Computed values

We ran r2SCAN on ScCo2 (space group P6_3/mmc) and found that its optical dielectric constant (real part, 633 nm) is -3.4 and its imaginary part of the dielectric function at 633 nm is 27. When Gd2OsIrP2O2 (space group P-4m2) is calculated with r2SCAN, the optical dielectric constant (real part, 633 nm) is 16 and the imaginary part of the dielectric function at 633 nm is 9.3. When BaPtSn (space group C2/m) is calculated with r2SCAN, the optical dielectric constant (real part, 633 nm) is 0.29 and the imaginary part of the dielectric function at 633 nm is 11. When Ag7ZnGa2Sn2 (space group Cmmm) is calculated with r2SCAN, the optical dielectric constant (real part, 633 nm) is -21 and the imaginary part of the dielectric function at 633 nm is 18.